First-principles data

hybrid DFT (HSE06) gives Ba₇BrClF₁₂ (#174) a computed VBM–CBM gap of 7.01 eV.
DFT (r2SCAN) gives the MoTi₄C₄(1 1 0) surface (#87) (outermost layer half a plane of Mo, subsurface TiC) an outward relaxation of surface Mo atoms relative to the slab center of -0.23 angstrom.
r²SCAN+rVV10 predicts that half-Heusler RhThSb has a band gap pressure coefficient of 4.0 meV/GPa, a computed volumetric deformation potential of the energy gap of -0.49 eV, a computed change in the smallest direct energy gap per unit volumetric strain of -0.71 eV and an inverse volume compressibility of 124 GPa.
r²SCAN with HSE06 band edges predicts that F_{O} in monoclinic NbAlO₄ (Wyck. 4i, x/a = 0.37, y/b = 0, z/c = 0.81) (remark: further charges may be stable) has a ZPL (h⁺ capture at q = 0) of 3.61 eV, a reorganisation energy λ for hole capture by a centre of charge 0 of 0.95 eV, a mean phonon energy ħω for hole capture at q = 0 of 87 meV, a lower bound on the Huang–Rhys factor S for hole capture in charge state 0 of 10.8, a classical barrier for nonradiative hole capture in charge state 0 of 1.88 eV and an emission maximum assuming radiative hole capture by a center of charge 0 of 2.67 eV.
DFT (r2SCAN) predicts that Pt₃Pa (#194) has a N(EF) of 0.43 per eV per atom.
DFT (r2SCAN) predicts that AlMnHf₂ (#123) has an ε2^inter(3 eV) of 27 and an ε2^inter(5 eV) of 11.
DFT (r2SCAN) gives AmGeO (R-3m) a distance to the convex hull of 0.0 meV per atom, a cohesive energy of the solid of 5.02 eV per atom, a ρ of 9.76 g/cm³ and a formation energy E_f calculated with spin–orbit coupling (SOC) of -2.058 eV per atom.
OFR2 predicts that Ti₃C₂N (#164) (lattice fixed to that of Zr₃C₂N) has a density of states N(E) averaged over approximately EF ± 0.2 eV of 0.308 states/eV per atom.
r²SCAN+rVV10 gives C₄H₃KO₄ (#57) an energy separation between the two highest valence bands of 0.00 eV.
DFT (r2SCAN) gives La8Ir4Au (R-3m) a N(EF) with SOC of 0.84 per eV per atom.
DFT (r2SCAN) gives VRh2Ir (Cmcm) a bulk elastic modulus of 301 GPa.
DFT (r2SCAN) predicts that U₃AgLi₄S₈ (#166) has a cell volume per atom of 20.6 Å³ per atom.
DFT (r2SCAN) gives CrAl₂S₄ (#2) (absolute temperature 300 K) an a-axis phonon thermal conductivity κph of 3.4 W m⁻¹ K⁻¹, a b-direction phonon thermal conductivity kph of 3.3 W m⁻¹ K⁻¹ and a κL,c of 2.8 W m⁻¹ K⁻¹.
DFT (r2SCAN) predicts that Cr3Si-type AlMo₃ has an average Mo vibrational frequency ωav of 200 cm-1 and an average Al vibrational frequency ωav of 327 cm-1.
DFT (LDA) predicts that the tetragonal HfO₂(1 0 1) surface (11.7 Å thick film) (remark: doubtful: it includes the strain energy of another functional's geometry) has a surface energy γ of 1.60 J/m2.
DFT (PBEsol) predicts that PbCd4Se5 (Imm2) has an E_f of -0.49 eV per atom.
DFT (r2SCAN) predicts that Ga₂Fe₂V₃ (#166) has a bulk elastic modulus of 128 GPa.
r²SCAN+U gives Fe₅CrP₆O₂₄ (#12) a modulus of rigidity of 75 GPa and a Young modulus of 185 GPa.
DFT (LDA) gives the (001) surface of C54 TiGe2 (Fddd) (8.7 Å film) a work function of 4.29 eV.
r²SCAN+SOC predicts that NbMnRuSn (F-43m) has a MAE/V of -0.88 MJ/m³ and a MAE of -0.36 meV per magnetic atom.
r²SCAN+rVV10 predicts that Y₂SiSe (#166) has a cell volume per atom of 24.6 Å³ per atom.
r²SCAN+U predicts that SrCuTe₂O₆ (#15) has a distance to the convex hull of 50 meV per atom, a ρ of 5.03 g/cm³ and a formation energy E_f calculated with spin–orbit coupling (SOC) of -1.588 eV per atom.
DFT (r2SCAN) predicts that rock-salt YbO has a closest Yb–O contact distance of 2.39 angstrom.
DFT (r2SCAN) predicts that IrCoCrV (#47) has a single-crystal elastic constant C11 of 323 GPa, a single-crystal elastic constant C12 of 176 GPa, a single-crystal elastic constant C13 of 238 GPa, a single-crystal elastic constant C22 of 285 GPa, a single-crystal elastic constant C23 of 113 GPa and a single-crystal elastic constant C33 of 322 GPa.